Calculated properties

r²SCAN gives tetragonal Ga₂Ni₅Ti [I4/mmm, No. 139] an ε2^inter(0.5 eV) of 29, an ε2^inter(0.75 eV) of 46, an ε2^inter(1 eV) of 37, an ε2^inter(1.25 eV) of 31, an ε2^inter(1.5 eV) of 47 and an ε2^inter(2 eV) of 32.

r²SCAN+rVV10 predicts that MgBi [C2/m] has an ε2^inter(0.5 eV) of 12, an ε2^inter(0.75 eV) of 8.7, an ε2^inter(1 eV) of 5.7, an ε2^inter(1.25 eV) of 5.8, an ε2^inter(1.5 eV) of 11 and an ε2^inter(2 eV) of 6.8.

r²SCAN predicts that Zr4InSnN2 [P-6m2] has an ε2^inter(0.5 eV) of 60, an ε2^inter(0.75 eV) of 44, an ε2^inter(1 eV) of 34, an ε2^inter(1.25 eV) of 23, an ε2^inter(1.5 eV) of 19 and an ε2^inter(2 eV) of 21.

r²SCAN gives VWB3 [Cmcm] an ε2^inter(3 eV) of 13 and an ε2^inter(5 eV) of 11.

r²SCAN+rVV10 predicts that 1T-TiSe2 [P-3m1] has an ε2^inter(0.5 eV) of 3.1, an ε2^inter(0.75 eV) of 13, an ε2^inter(1 eV) of 14, an ε2^inter(1.25 eV) of 17, an ε2^inter(1.5 eV) of 23 and an ε2^inter(2 eV) of 9.3.

r²SCAN gives trigonal Zr₁₀Si₇ [P-31m, No. 162] an ε2^inter(0.5 eV) of 74, an ε2^inter(0.75 eV) of 33, an ε2^inter(1 eV) of 28, an ε2^inter(1.25 eV) of 21, an ε2^inter(1.5 eV) of 22 and an ε2^inter(2 eV) of 17.

r²SCAN gives La4ZnAl2 [R-3m] an ε2^inter(3 eV) of 12 and an ε2^inter(5 eV) of 3.9.

r²SCAN predicts that Y2Pd4CuSb3 [P-4m2] has an ε2^inter(3 eV) of 10 and an ε2^inter(5 eV) of 6.6.

r²SCAN gives tetragonal GaIn₄IrLa [P4/mmm, No. 123] an ε2^inter(3 eV) of 11 and an ε2^inter(5 eV) of 9.6.

r²SCAN gives Sc5Rh4Cu [P4/mmm] an ε2^inter(3 eV) of 6.4 and an ε2^inter(5 eV) of 12.

r²SCAN predicts that cubic Ga₂Co₃CrV₂ [Pn-3m, No. 224] has an ε2^inter(3 eV) of 24 and an ε2^inter(5 eV) of 7.9.

r²SCAN predicts that BaMg2PtIn [I4mm] has an ε2^inter(3 eV) of 6.6 and an ε2^inter(5 eV) of 4.4.

r²SCAN gives tetragonal IrRh₂ [I4/mmm, No. 139] an ε2^inter(3 eV) of 16 and an ε2^inter(5 eV) of 3.9.

r²SCAN predicts that tetragonal Ir₄MgSc₅ [P4/mmm, No. 123] has an ε2^inter(0.5 eV) of 74, an ε2^inter(0.75 eV) of 59, an ε2^inter(1 eV) of 59, an ε2^inter(1.25 eV) of 36, an ε2^inter(1.5 eV) of 24 and an ε2^inter(2 eV) of 13.

r²SCAN gives BaAgAu2Si [P4/mmm] an ε2^inter(0.5 eV) of 6.3, an ε2^inter(0.75 eV) of 6.7, an ε2^inter(1 eV) of 6.5, an ε2^inter(1.25 eV) of 7.0, an ε2^inter(1.5 eV) of 8.5 and an ε2^inter(2 eV) of 9.9.

r²SCAN predicts that V4W4Mo [I4/mmm] has an ε2^inter(3 eV) of 20 and an ε2^inter(5 eV) of 19.

r²SCAN predicts that tetragonal Pt₉Ti₂Zr [P4/mmm, No. 123] has an ε2^inter(3 eV) of 35 and an ε2^inter(5 eV) of 8.6.

r²SCAN+rVV10 predicts that tetragonal CoYB [P4/nmm, No. 129] has an ε2^inter(0.5 eV) of 14, an ε2^inter(0.75 eV) of 18, an ε2^inter(1 eV) of 19, an ε2^inter(1.25 eV) of 25, an ε2^inter(1.5 eV) of 19 and an ε2^inter(2 eV) of 13.

r²SCAN predicts that tetragonal In₁₁PdLa₃ [P4/mmm, No. 123] has an ε2^inter(0.5 eV) of 77, an ε2^inter(0.75 eV) of 53, an ε2^inter(1 eV) of 45, an ε2^inter(1.25 eV) of 40, an ε2^inter(1.5 eV) of 34 and an ε2^inter(2 eV) of 24.

r²SCAN predicts that Ca3Au4Si2 [C2/m] has an ε2^inter(0.5 eV) of 62, an ε2^inter(0.75 eV) of 45, an ε2^inter(1 eV) of 41, an ε2^inter(1.25 eV) of 28, an ε2^inter(1.5 eV) of 18 and an ε2^inter(2 eV) of 13.

r²SCAN gives tetragonal Ir₄NbLa₂Ge₃ [P-4m2, No. 115] an ε2^inter(0.5 eV) of 48, an ε2^inter(0.75 eV) of 35, an ε2^inter(1 eV) of 28, an ε2^inter(1.25 eV) of 20, an ε2^inter(1.5 eV) of 19 and an ε2^inter(2 eV) of 15.

r²SCAN gives trigonal Zn₃Rh₄Ti₂ [P-3m1, No. 164] an ε2^inter(3 eV) of 20 and an ε2^inter(5 eV) of 7.9.

r²SCAN gives cubic Fe₃Sb [Fm-3m, No. 225] an ε2^inter(0.5 eV) of 33, an ε2^inter(0.75 eV) of 7.7, an ε2^inter(1 eV) of 3.3, an ε2^inter(1.25 eV) of 11, an ε2^inter(1.5 eV) of 25 and an ε2^inter(2 eV) of 22.

r²SCAN predicts that hexagonal Pd₆LiSi₄ [P-6m2, No. 187] has an ε2^inter(0.5 eV) of 56, an ε2^inter(0.75 eV) of 40, an ε2^inter(1 eV) of 48, an ε2^inter(1.25 eV) of 33, an ε2^inter(1.5 eV) of 20 and an ε2^inter(2 eV) of 15.

r²SCAN predicts that ScAuAl4Ge2 [R-3m] has an ε2^inter(0.5 eV) of 22, an ε2^inter(0.75 eV) of 11, an ε2^inter(1 eV) of 9.0, an ε2^inter(1.25 eV) of 15, an ε2^inter(1.5 eV) of 18 and an ε2^inter(2 eV) of 22.

r²SCAN gives Sc3Pt3Al2 [P63/mcm] an ε2^inter(3 eV) of 12 and an ε2^inter(5 eV) of 12.

r²SCAN gives Zr2Co [I4/mcm] an ε2^inter(0.5 eV) of 85, an ε2^inter(0.75 eV) of 66, an ε2^inter(1 eV) of 54, an ε2^inter(1.25 eV) of 41, an ε2^inter(1.5 eV) of 33 and an ε2^inter(2 eV) of 26.

r²SCAN predicts that hexagonal SnAgEr [P6₃mc, No. 186] has an ε2^inter(0.5 eV) of 4.3, an ε2^inter(0.75 eV) of 3.8, an ε2^inter(1 eV) of 20, an ε2^inter(1.25 eV) of 15, an ε2^inter(1.5 eV) of 13 and an ε2^inter(2 eV) of 33.

r²SCAN gives orthorhombic Pt₂MgCa [Pmmm, No. 47] an ε2^inter(3 eV) of 6.7 and an ε2^inter(5 eV) of 5.3.

r²SCAN gives tetragonal Ni₅HfSi [P4/mmm, No. 123] an ε2^inter(3 eV) of 18 and an ε2^inter(5 eV) of 12.

r²SCAN gives monoclinic Al₅Pt₃Si [C2/c, No. 15] an ε2^inter(3 eV) of 3.7 and an ε2^inter(5 eV) of 7.7.

r²SCAN gives tetragonal Sn₂Ag₂Ba [P4/nmm, No. 129] an ε2^inter(0.5 eV) of 43, an ε2^inter(0.75 eV) of 26, an ε2^inter(1 eV) of 29, an ε2^inter(1.25 eV) of 17, an ε2^inter(1.5 eV) of 12 and an ε2^inter(2 eV) of 7.4.